Computed values

Tl2CdInCl5 (#71)
functional: r2SCAN+rVV10
electron effective mass along the a axis: 0.58 m₀
m_e* along b: 0.64 m₀
electron effective mass along c: 0.68 m₀

FeTe (P63/mmc)
functional: r2SCAN
maximum site-projected spin moment: 2.888 Bohr magnetons
observed: FeTe (P4/nmm): ordered moment 2 μB (for Fe, approximate value, slight excess Fe, neutron diffraction)